Simulation summary

* Nb2Ni3Se8 (space group Pbam): derived from AMSET without the carriers' screening of phonons (r2SCAN's bands fitted to HSE06's, with spin-orbit coupling), and from the phonons' Boltzmann equation (r2SCAN) maximum p-type thermoelectric figure of merit at 300 K (calculated κL) 0.1055